Simulation summary

Compound; Symmetry; System; Method; Remark; Result
NbMnBa2S6; Fm-3m; -; r2SCAN; -; "Ba 5p electron count per atom (filled states) 6.0; mean energy of the filled barium 5p states measured from the Fermi level -12.59 eV; Mn 3d electron count per atom (filled states) 5.3; mean energy of the filled manganese 3d states measured from the Fermi level -3.28 eV; Nb 4d electron count per atom (filled states) 3.9; S 3p electron count per atom (filled states) 4.9"
Pd3Mg9La; C2/m; -; r2SCAN; -; "La 5d electron count per atom (filled states) 3.0; mean energy of the filled lanthanum 5d states measured from the Fermi level -1.38 eV; La 4f electron count per atom (filled states) 0.1; mean energy of the filled lanthanum 4f states measured from the Fermi level -1.37 eV; Pd 4d electron count per atom (filled states) 9.6; mean energy of the filled palladium 4d states measured from the Fermi level -3.05 eV"
AlSb0.067N0.933; P63mc; random solid solution; HSE06; -; calculated energy gap 2.0 eV
Zn3PtBa2; Fmmm; -; r2SCAN; -; density of states at the Fermi energy 0.57 per eV per atom
SnZr15O32; P1; -; r2SCAN; -; magnetic moment per atom 0.0 μB per atom
Ni4Zn3Sn; I4/mmm; -; r2SCAN; -; "spectral extent of optical hyperbolicity 0.00 eV; mean imaginary dielectric constant ε₂ due to interband transitions at wavelengths of 800 to 2500 nm 16"
Al5FeY3; P-62m; -; HSE06; "not the ground state; doubtful"; V/N 21 Å³/atom
P63/mmc AuSn(10-10) on I-42d ZnGeAs2(101); -; -; r²SCAN+rVV10; this method failed a lab check: work of separation; work of separation 1.06 J m⁻²